First-principles data

Q: What does r²SCAN give for Ga2ZnCuZr4 [R-3m]?
A: The cell volume V (hexagonal axes, Z = 3) is 439.1 Å³.

Task: estimate the r²SCAN result for Ga3Cu4La2Ge [P-4m2].
Answer: cell volume V (10 atoms) 182.8 Å³

Q: What does PET-OMat-S+D3(BJ) (machine-learned potential) give for NaZnAsO4 [I-4]?
A: The cell volume V (14 atoms) is 210.9 Å³ and the volume per atom is 15.06 Å³.

Task: estimate the r²SCAN result for α-eucryptite (AlLiSiO4).
Answer: cell volume V (hexagonal axes) 1414 Å³ and number of formula units Z 18

Q: What does SevenNet-0 (machine-learned potential) give for Sn2InLiO6 [R3]?
A: The cell volume V (hexagonal axes) is 372.8 Å³ and the number of formula units Z is 3.

Q: What does HSE give for InCuPt2 [Fm-3m]?
A: The cell volume V (Z = 4) is 249.1 Å³.

Q: What does r2SCAN+rVV10 give for K3BS3 [P21/c]?
A: The cell volume V is 707.8 Å³ and the number of formula units Z is 4.

Q: What does r2SCAN+D3(BJ)-ATM give for C13H16Ru [P-1] (remark: doubtful: the cell isn't fully relaxed)?
A: The cell volume V (60 atoms) is 504.8 Å³.

Q: What does SevenNet-0 (machine-learned potential) give for Pb2Ni2Sr [I4/mmm] (remark: doubtful: it relaxed to a cell whose proportions differ from the given one's by over 8%)?
A: The cell volume V (Z = 2) is 235.7 Å³.

Task: estimate the r²SCAN result for CaIn2GeN4 [I-42m].
Answer: cell volume V (Z = 2) 232.2 Å³

Q: What does optB88-vdW give for SnZrS3Te [P3m1]?
A: The cell volume V is 153.8 Å³ and the number of atoms in the cell is 6.

Task: estimate the LDA result for GeSc2Te4 [I-4m2].
Answer: cell volume V (Z = 2) 383.7 Å³